First-principles data

At the MACE-MPA-0 (machine-learned potential) level, Pt3PO4F3 (R3) shows a unit cell volume (hexagonal axes) of 571.6 Å³, a number of formula units Z of 3 and a volume per atom of 17.32 Å³.

According to MACE-MPA-0 (machine-learned potential), OsS2 (P42/mnm) has a unit cell volume of 103.7 Å³, a number of atoms in the cell of 6 and a volume per atom of 17.29 Å³.

According to r2SCAN+rVV10, (H3O)MgZr2(HSO4)(SO4)5·3H2O (P1) has a unit cell volume of 521.2 Å³ and a number of formula units Z of 1.

At the GGA-PBE level, Si8GeCSn6 (Cm) shows a unit cell volume (32 atoms) of 779.7 Å³.

At the r2SCAN+rVV10 level, HfTi2O6 (C2/m) shows a unit cell volume (72 atoms) of 913.7 Å³.

At the HSE level, Bi3NbO7 (P2_1) shows a unit cell volume (22 atoms) of 331.8 Å³.

According to r²SCAN, CaAu2Si (R-3m) has a unit cell volume (hexagonal axes, Z = 3) of 252.4 Å³.

According to PET-OMat-S (machine-learned potential), Cu2ZnIn2Se4S (Cm) has a unit cell volume of 484.6 Å³ and a number of formula units Z of 2.